{"formula": "Na₃PtAg₂Sn₃", "sg": "Cmc2₁", "xc": "DFT (r2SCAN)", "cell volume [Å³]": 785.5, "number of formula units Z": 4}
{"formula": "Ni2SiGe", "sg": "Pmc21", "xc": "SevenNet-0 (machine-learned potential)", "cell volume [Å³]": 103.4, "number of formula units Z": 2}
{"formula": "Pd3In", "sg": "P63/mmc", "xc": "DFT-PBEsol", "cell volume (8 atoms) [Å³]": 125.3}
{"formula": "CuIn2BiSe2", "sg": "I-4m2", "xc": "DFT (r2SCAN)", "cell volume (Z = 2) [Å³]": 346.3}
{"formula": "ZrNb₄", "sg": "C2/m", "xc": "DFT (r2SCAN)", "cell volume (10 atoms) [Å³]": 189.1}
{"formula": "Mg₂CuAlTe₄", "sg": "I4̄2m", "xc": "hybrid DFT (HSE06)", "cell volume [Å³]": 489.5, "number of formula units Z": 2}
{"formula": "CsSnF₃", "sg": "R3m", "xc": "DFT (r2SCAN)", "cell volume (hexagonal axes) [Å³]": 342.4, "number of formula units Z": 3, "volume per atom [Å³]": 22.83}
{"formula": "BaYb₂CoO₅", "sg": "Pnma", "xc": "r2SCAN+U", "cell volume (Z = 4) [Å³]": 481.3}